First-principles data

| Compound | Space group | Functional | Result |
|---|---|---|---|
| rhombohedral CsTlAg2Br6 | R3 | r²SCAN+rVV10 | unit cell volume (hexagonal axes, 30 atoms) 938.4 Å³ |
| Li2MnI4 | I-42m | r²SCAN+U+rVV10 | unit cell volume (Z = 2) 493.5 Å³ |
| trigonal RbCdTlCl6 | P312 | rev-vdW-DF2 | unit cell volume 281.0 Å³; number of formula units Z 1 |
| orthorhombic Mo2W3C5 | Amm2 | MACE-MPA-0 (machine-learned potential) | unit cell volume 205.4 Å³; number of formula units Z 2 |